Computed values

According to r2SCAN, Li4CrSbPo2O12 (space group P1) has an energy of formation of -1.58 eV/atom.

At the r2SCAN+U+rVV10 level, Ag2VO(SO4)2 (space group Cc) shows an energy of formation of -1.44 eV/atom.